| Crystal | Space group | Functional | Remark | Net moment per formula unit [μB] |
|---|---|---|---|---|
| monoclinic Ba1 Mn3 S4 | P2 | r2SCAN meta-GGA | - | 5.00 |
| hexagonal B2 In1 Ti2 | P-6m2 | r2SCAN meta-GGA | - | 0.00 |
| orthorhombic As1 Li1 Rh1 | Pnma | r2SCAN meta-GGA | - | 0.00 |
| monoclinic As1 Cr1 F1 Mn1 | P2_1/m | r2SCAN+rVV10 | - | 2.38 |
| tetragonal Al5 Cu2 Mn9 | P4mm | r2SCAN meta-GGA | - | 0.00 |
| cubic Ir6 Nb1 Ta1 | Fm-3m | r2SCAN meta-GGA | - | 0.00 |
| monoclinic Co2 Cu4 Ni5 | Cm | HSE06 hybrid DFT | another spin order may be lower | 7.78 |
| tetragonal Er1 Ga3 Mg1 | I-4m2 | r2SCAN meta-GGA | 4f moments left out | 0.00 |
| trigonal O8 Re2 Zn1 | P-3m1 | r2SCAN meta-GGA | - | 0.00 |
| NiAgF4 | Cmmm | HSE06 hybrid DFT | - | 1.00 |
| CsRbTlAlO4 | I-4 | r2SCAN meta-GGA | - | 0.00 |
| LaTiN2 | Pmmn | r2SCAN meta-GGA | - | 0.00 |
| orthorhombic Al1 Cl1 O1 | Pmmn | r2SCAN+D4 | - | 0.00 |
| monoclinic Bi2 Cu1 In1 O6 | P2/c | r2SCAN+rVV10 | - | 0.00 |
| tetragonal Co4 Si1 | I4/m | v2-sregTM | - | 4.51 |
| orthorhombic Ba1 Fe1 O5 Y2 | Immm | DFT (PBEsol) | another spin order may be lower | 3.11 |